Computed values

| Compound | Symmetry | Case | Method | Remark | E_form (E_F at midgap) [eV] |
|---|---|---|---|---|---|
| Na14Cd2O9 | P-3 | C on O's site, site 6g at 0.04 0.69 0.66, in the growth that favours it most | r2SCAN with HSE06 band edges | further charges may be stable | 4.61 |
| monoclinic LaTa3O9 | C2/m, No. 12 | Cl incorporated on the O sublattice, Wyckoff position 4i (0.32, 0, 0.0), at the chemical potential limit that most favours the defect | r2SCAN with HSE06 band edges | - | -0.16 |
| tetragonal LaBiCu2O2Se2 | P4mm, No. 99 | Zr incorporated on the La sublattice, defect formation energy minimized over growth conditions | r2SCAN with HSE06 band edges | further charges may be stable | 1.98 |
| MgB2C2 | Cmce | interstitial C, in the growth that favours it most | r2SCAN with HSE06 band edges | further charges may be stable | 3.36 |
| tetragonal zinc orthosilicate | I-42d, No. 122 | missing Si atom, defect formation energy minimized over growth conditions | r2SCAN with HSE06 band edges | - | 6.99 |
| cubic Sm3Au3Bi4 | I-43d, No. 220 | Mg incorporated on the Sm sublattice, defect formation energy minimized over growth conditions | r2SCAN+rVV10 with HSE06 band edges | - | 0.94 |
| triclinic Bi7Nb3O18 | P1, No. 1 | interstitial H atom, defect formation energy minimized over growth conditions | r2SCAN with HSE06 band edges | - | 0.23 |
| chalcopyrite CdGeAs2 | I-42d | interstitial H, in the growth that favours it most | r2SCAN+rVV10 with HSE06 band edges | - | 1.38 |
| cubic Ag3AuSeS | I213, No. 199 | missing S atom, defect formation energy minimized over growth conditions | r2SCAN with HSE06 band edges | further charges may be stable | 1.04 |
| tetragonal Zn2TeSe | I-42d, No. 122 | native Se interstitial, defect formation energy minimized over growth conditions | r2SCAN+rVV10 with HSE06 band edges | further charges may be stable | 2.45 |
| monoclinic In2Te2Se | Cc, No. 9 | native Se interstitial, defect formation energy minimized over growth conditions | r2SCAN+rVV10 with HSE06 band edges | - | 1.29 |
| tetragonal KLi2AsSe4 | I-42m, No. 121 | Mo incorporated on the As sublattice, defect formation energy minimized over growth conditions | r2SCAN+rVV10 with HSE06 band edges | further charges may be stable | 1.14 |